TlNp2F8 (space group C2/m); r2SCAN; on-site magnetic moment m_Np 3.06 Bohr magnetons
Ga3Se (space group R-3m); r2SCAN+rVV10; bulk modulus B 59 GPa
CuMoO4 (space group P2/c); r2SCAN+U; ΔE_hull 17 meV per atom; ρ 5.68 g cm⁻³
Y2Ru5Al9 (space group I4/mmm); r2SCAN (remark: metallic, and in good metals electrons carry most of the heat); B/G 1.52; vl 6.76 km/s; sound velocity vT (shear mode) 4.00 km/s; mean sound velocity vm 4.43 km/s; θD 527 K; amorphous limit of the lattice thermal conductivity 1.3 W/(m K)
Mg8Rh2In (space group C2/m); r2SCAN; reflectance at 450 nm 69 %; reflectance at 550 nm 69 %; reflectance at 633 nm 72 %; reflectance at 650 nm 72 %
BaDyCuTe3 (space group Cmcm), evaluated at temperature T = 300 K; r2SCAN+rVV10; median speed of heat-carrying phonons along the highest-κ direction 1.4 km/s; median heat-carrier lifetime in the most thermally conductive direction 12 ps
Ca2Sn3 (space group Cmce); r2SCAN; 3d-projected local density of states at the Fermi level per eV per calcium atom 0.33; 5s-projected local density of states at the Fermi level per eV per tin atom 0.055; 5p-projected local density of states at the Fermi level per eV per tin atom 0.42
Cr2ZnC (space group R-3m), (11-20) face, d_slab = 5.6 Å; r2SCAN; mean density of states in a window of roughly ±0.2 eV centred on EF 0.440 states/eV per atom; spin polarisation of the electronic states near the Fermi level 36.18 %; max. atomic spin moment ms 3.252 Bohr magnetons
LiTlIBr (space group P63mc); r2SCAN+rVV10; mean Bader charge on lithium atoms 0.90 e; mean Bader charge on thallium atoms 0.64 e; mean Bader charge on iodine atoms -0.81 e; mean Bader charge on bromine atoms -0.72 e
CsAuF4 (space group Immm); r2SCAN; mean Bader charge on cesium atoms 0.95 e; mean Bader charge on gold atoms 1.53 e; mean Bader charge on fluorine atoms -0.62 e
amorphous Ca0.9Sc0.1O1.05 on Si; r2SCAN with hybrid band edges (remark: a learned potential made the glass; this method failed its lab check); conduction band discontinuity ΔEc (positive if higher in Ca0.9Sc0.1O1.05) 1.365 eV; valence band discontinuity ΔEv (positive if higher in Si) 2.49 eV
BaAuAl2Sn (space group I4mm); r2SCAN; electronic DOS at the Fermi energy 0.32 per eV per atom
AuSn2P (space group R-3m); r2SCAN; absorptive part of the interband relative permittivity at 3 eV 12; absorptive part of the interband relative permittivity at 5 eV 4.7
BiCuW2O8 (space group P-1), H in an interstitial position; HSE06; (0/+1) CTL above the VBM 1.53 eV; (0/+1) CTL below the CBM 0.82 eV; (-1/0) CTL above the VBM 2.13 eV; (-1/0) CTL below the CBM 0.21 eV
YTi2 (space group Cmcm); r2SCAN (remark: The state that began with all its spins parallel has lost its moments, and lies 20 meV per spin above this order in r2SCAN, which is far less than parallel spins do in the model. So its spins don't follow the model, and none of these values can be relied on); Weiss temperature -396 K
Tb3WO6(BO3) (space group P63), vacancy on the O sublattice, 6c site at fractional coordinates (0.2, 0.73, 0.67), growth optimized for forming this defect; r2SCAN with HSE06 band edges (remark: further charges may be stable); midgap formation energy -0.71 eV